First-principles data

r²SCAN predicts that Ni3CrSe2S2 (space group Cmm2) has an energy above hull (E_hull) of 83 meV/atom, a cohesive energy (E_coh) of 4.04 eV per atom, a D(EF) of 0.72 per eV per atom, a bare electronic specific heat coefficient γ of 13.52 mJ/(mol K²) and a mass density of 5.07 g cm⁻³. r²SCAN predicts that Ag2BPPd6 (space group R-3, No. 148) has an energy above hull (E_hull) of 59 meV/atom, a cohesive energy (E_coh) of 4.25 eV per atom, a D(EF) of 0.24 per eV per atom, a bare electronic specific heat coefficient γ of 5.7 mJ/(mol K²) and a mass density of 9.81 g cm⁻³. r²SCAN gives Ru6Ti5W (space group Immm, No. 71) an energy above hull (E_hull) of 53 meV/atom, a cohesive energy (E_coh) of 6.42 eV per atom, a D(EF) of 0.42 per eV per atom, a bare electronic specific heat coefficient γ of 11.8 mJ/(mol K²), a mass density of 9.85 g cm⁻³ and a ΔEf with SOC of -0.650 eV per atom. r²SCAN+rVV10 predicts that Cs5PtSb2 (space group R-3m, No. 166) has an energy above hull (E_hull) of 15 meV/atom, a cohesive energy (E_coh) of 2.48 eV per atom, a D(EF) of 0.56 per eV per atom, a bare electronic specific heat coefficient γ of 10.56 mJ/(mol K²), a mass density of 5.36 g cm⁻³ and a ΔEf with SOC of -0.532 eV per atom.